Pb<sub>3</sub>SnTe<sub>4</sub> in P4/mmm, conduction-band electrons | HSE06 with spin–orbit coupling | Seebeck coefficient at 300 K (doping 1e+18 per cm³): -118 μV/K | Seebeck coefficient at 300 K (doping 1e+19 per cm³): -99 μV/K | Seebeck coefficient at 300 K (doping 1e+20 per cm³): -47 μV/K
Nb<sub>2</sub>Rh<sub>2</sub>InSb in I-42d, hole carriers | r²SCAN with spin–orbit coupling (remark: The undoped crystal's own electrons and holes change the coefficient by 10 μV/K or more up to 10¹⁸ per cm³ at 600 K and up to 10¹⁹ at 900 K, and the second set's often at heavier doping and lower temperature too. Those values hang on the gap, and on giving electrons and holes the same relaxation time. HSE06 gives these bands a gap of 0.82 eV) | Seebeck coefficient at 300 K (doping 1e+18 per cm³): 398 μV/K | Seebeck coefficient at 300 K (doping 1e+19 per cm³): 218 μV/K | Seebeck coefficient at 300 K (doping 1e+20 per cm³): 98 μV/K | Seebeck coefficient at 300 K (doping 1e+21 per cm³): 34 μV/K